First-principles data

* K4Dy3PuS8 (R-3m): HSE (remark: 4f levels left out) computed band gap 2.37 eV
* SrScPt<sub>2</sub> (R-3m, No. 166): r²SCAN quadrupole coupling size (Sc) 35.3 MHz, highest NQR line (Sc) 7.57 MHz
* FeTi(PO<sub>4</sub>)<sub>2</sub> (P1, No. 1): r2SCAN+U shear modulus 43.7 GPa, Young's modulus 118 GPa, Poisson ratio 0.35, density 3.32 g/cm³, hydrostatic bulk modulus 131 GPa, universal anisotropy index 0.75
* K<sub>3</sub>TlMn<sub>2</sub>Br<sub>8</sub> (P-3m1, No. 164): r2SCAN+U+rVV10 shifted to the HSE06 gap onset of direct absorption at 1 per μm 4.50 eV, computed onset above band gap 0.05 eV, onset of direct absorption at 10 per μm 4.53 eV, direct absorption at 589 nm 0.00 per μm, efficiency of an ideal solar cell 0.5 μm thick by direct absorption 0.0 %
* Y3GeO7 (C2221): r²SCAN shear modulus 85.4 GPa, Young's modulus 218 GPa, Poisson ratio 0.27, density 5.41 g/cm³, hydrostatic bulk modulus 159 GPa, universal anisotropy index 0.21
* TlLaGeS4 (P21/m): r2SCAN+rVV10 field gradient Vzz (Ge) -3.02 ×10²¹ V/m², field gradient's asymmetry (Ge) 0.48, quadrupole coupling size (Ge) 14.3 MHz, highest NQR line (Ge) 2.34 MHz
* TiNiGa (P-62m), +1% biaxial strain in the (10-10) plane, other dimensions held: HSE density of states within about 0.2 eV of the Fermi level 0.329 states/eV per atom, energy relative to the unstrained cell 2.921 meV/atom, mean in-plane stress, positive in tension 3.463 GPa
* NiMn<sub>4</sub>O<sub>8</sub> (C2/m, No. 12): r2SCAN+U and HSE06 electronic permittivity 5.30, ionic permittivity 6.28, refractive index 2.30, birefringence 0.673, reflectance below the gap 0.156, electronic polarisability 20.5 Å³ per formula unit
* CuHg<sub>2</sub>AlTe<sub>4</sub> (Pmn2<sub>1</sub>, No. 31): r2SCAN+rVV10 volume 30.6 Å³ per atom
* Mg<sub>2</sub>GaPN<sub>4</sub> (Pmn2<sub>1</sub>, No. 31), negative charge carriers (e⁻): r2SCAN + SOC Seebeck coefficient at 600 K (doping 1e+18 per cm³) -444 μV/K, Seebeck coefficient at 600 K (doping 1e+19 per cm³) -251 μV/K, Seebeck coefficient at 600 K (doping 1e+20 per cm³) -93 μV/K
* Ca2ScSbO6 (P21/c), O vacancy, site 4e at 0.36 0.21 0.05: r2SCAN with HSE06 band edges (remark: further charges may be stable) unpaired electrons (charge +2) 0.00, unpaired electrons (charge +1) 1, unpaired electrons (charge 0) 0.00
* Mg<sub>2</sub>NCl (R-3m, No. 166): GGA-PBEsol computed band gap 2.36 eV
* CuFeF<sub>6</sub> (Fm-3m, No. 225): r2SCAN+U energy above hull 19 meV/atom, density 3.57 g/cm³
* TiVRe<sub>2</sub> (3 1 1) (Fm-3m, No. 225): r²SCAN surface energy 3.55 J/m²
* Ge<sub>7</sub>S<sub>2</sub>Se<sub>2</sub>Te<sub>3</sub> (C2/m, No. 12): PET-OMAD-S (machine-learned potential) energy of formation -0.17 eV per atom
* KPuGeS<sub>3</sub> (P2<sub>1</sub>/m, No. 11): r2SCAN+rVV10 energy of formation -1.37 eV per atom
* TiVGa<sub>2</sub> (P4/mmm, No. 123): r²SCAN interband ε2 (0.5 eV) 41, interband ε2 (0.75 eV) 33, interband ε2 (1 eV) 35, interband ε2 (1.25 eV) 24, interband ε2 (1.5 eV) 22, interband ε2 (2 eV) 18
* LaIn<sub>2</sub> (Imma, No. 74): r²SCAN energy of formation -0.67 eV per atom
* HfW<sub>2</sub>O<sub>8</sub> (C2/c, No. 15): r2SCAN+U energy of formation -2.64 eV per atom
* BaCoN3 (C2/m), (11-1) surface, ending in N over N and N, from the bulk band edges: r²SCAN surface ionization energy 3.22 eV
* K<sub>2</sub>Sc<sub>2</sub>SnS<sub>6</sub> (C2/m, No. 12): r2SCAN+rVV10 distance to the next valence band 0.00 eV
* CsNaTe (P4/nmm, No. 129), sodium-site vacancy, growth conditions giving the lowest defect formation energy: r2SCAN+rVV10 with HSE06 band edges (remark: further charges may be stable) formation energy with Fermi level in mid gap 0.34 eV
* Co4MnS8 (C2/m), at 300 K: r²SCAN median speed (heat carriers along the worst direction) 1.6 km/s, median lifetime (heat carriers along the worst direction) 19 ps
* Y<sub>5</sub>Sb<sub>3</sub>O<sub>14</sub> (P2<sub>1</sub>/m, No. 11), spin-restricted: r²SCAN volume 13.6 Å³ per atom
* CdHg<sub>2</sub>S<sub>3</sub> (0 1 0) (Cc, No. 9), 18.6 Å slab: r²SCAN computed band gap 0.80 eV
* Sr5SSe4 (I4/mmm), at 4 GPa: GGA-PBEsol static permittivity 10.6
* ordered Rb<sub>0.5</sub>Li<sub>0.5</sub>Cl (Cmcm, No. 63), neutral rubidium-site vacancy, supercell of 48 atoms: r2SCAN+D3(BJ) largest spin moment on one atom 0.101 μB
* YNi4Au3O12 (Im-3): r2SCAN+U colour CIELAB (L*) 49, colour CIELAB (a*) 0.00, colour CIELAB (b*) -10, colour CIELAB (C*) 10
* Sr3V2O8 (R-3m): r²SCAN gap slope with pressure 14.7 meV/GPa, computed gap slope with log volume -1.29 eV, computed least direct gap slope with log volume -1.18 eV, hydrostatic bulk modulus 87.6 GPa
* Co<sub>3</sub>Sn<sub>4</sub>Ge<sub>3</sub> (Im-3m, No. 229): r²SCAN volume 17.5 Å³ per atom
* Ba<sub>2</sub>SnS<sub>4</sub> (1 1 0) (Ama2, No. 40), top layer S, then S and S, from the bulk band edges: r2SCAN+rVV10 surface ionization energy 6.38 eV
* Co4PdNi (P-6m2), (11-20) surface, 7.6 Å film: r²SCAN surface energy 2.16 J/m²